{"compound": "C1 F2 O3 Pb2", "space_group": "#60", "method": "r2SCAN", "Cv (T = 50 K) [J/(mol K)]": 57.6, "Cv (T = 100 K) [J/(mol K)]": 103.2, "Cv (T = 200 K) [J/(mol K)]": 137.6, "Cv (T = 298 K) [J/(mol K)]": 153.6, "Cv (T = 600 K) [J/(mol K)]": 179.2, "Cv (T = 1000 K) [J/(mol K)]": 190.4}
{"compound": "Ti2Ni2GeSb", "space_group": "I-42d", "method": "r2SCAN", "distance to the convex hull [meV/atom]": 39, "energy of cohesion [eV/atom]": 4.82, "N(EF) [per eV per atom]": 0.55, "bare electronic specific heat coefficient γ [mJ/(mol K²)]": 7.74, "crystallographic density Dx [g/cc]": 7.05, "formation energy E_f calculated with spin–orbit coupling (SOC) [eV/atom]": -0.639}
{"compound": "Au1 Mg8 Zn2", "space_group": "#12", "method": "r2SCAN", "distance to the convex hull [meV/atom]": 38, "energy of cohesion [eV/atom]": 1.99, "N(EF) [per eV per atom]": 0.29, "bare electronic specific heat coefficient γ [mJ/(mol K²)]": 7.5, "crystallographic density Dx [g/cc]": 3.99, "formation energy E_f calculated with spin–orbit coupling (SOC) [eV/atom]": -0.171}
{"compound": "Co1 In1 Sb1", "space_group": "#216", "method": "PBEsol+DMFT", "coefficient of the T-linear term in the electronic heat capacity [mJ/(mol K²)]": 5.766}
{"compound": "SrSeO4", "space_group": "P21/c", "method": "r2SCAN", "Cv (T = 50 K) [J/(mol K)]": 28.2, "Cv (T = 100 K) [J/(mol K)]": 60.0, "Cv (T = 200 K) [J/(mol K)]": 93.6, "Cv (T = 298 K) [J/(mol K)]": 112.2, "Cv (T = 600 K) [J/(mol K)]": 136.2, "Cv (T = 1000 K) [J/(mol K)]": 144.0}
{"compound": "Cu1 Li1 O1", "space_group": "#139", "method": "r²SCAN, harmonic, at constant volume", "harmonic heat capacity CV at 298 K (r2SCAN) [J/(mol K)]": 57.9}
{"compound": "Ni2 S5 Sr2 Zr1", "space_group": "#12", "method": "r2SCAN", "distance to the convex hull [meV/atom]": 48, "energy of cohesion [eV/atom]": 4.94, "N(EF) [per eV per atom]": 0.35, "bare electronic specific heat coefficient γ [mJ/(mol K²)]": 8.2, "crystallographic density Dx [g/cc]": 4.52}
{"compound": "P1 Sc1 Ti1", "space_group": "#129", "method": "r2SCAN", "distance to the convex hull [meV/atom]": 0.0, "energy of cohesion [eV/atom]": 5.28, "N(EF) [per eV per atom]": 0.65, "bare electronic specific heat coefficient γ [mJ/(mol K²)]": 4.62, "crystallographic density Dx [g/cc]": 4.12}